crystal; symmetry; method; remark; total magnetic moment per formula unit [μ_B]
cubic Gd3Ga5O12; #230; HSEsol; in its own antiferromagnetic order; 0.00
tetragonal Ra2CuTeO6; #139; DFT-HSE06; -; 0.00
tetragonal AgInMnTe2; #119; DFT-PBEsol; -; 0.00
hexagonal Mg2Co3Ga; #194; DFT-PBEsol; -; 3.54
hexagonal AlTe; #194; HSE06+D3; -; 0.00
cubic KIrHg3; #221; DFT-r2SCAN; -; 0.00
Co4Pd8Ni3Pt; R3m; SOGGA11; another spin order may be lower; 12.12
tetragonal CoRuCuAl; #119; DFT (LDA); another spin order may be lower; 1.30
orthorhombic NiAg; #51; HISS; another spin order may be lower; 0.98
orthorhombic VTaS4; #65; DFT-PBE; another spin order may be lower; 0.83
tetragonal CeAu2Al2; #129; DFT-r2SCAN; -; 0.00
Al3NbO6; P63/mmc; DFT-r2SCAN; -; 0.00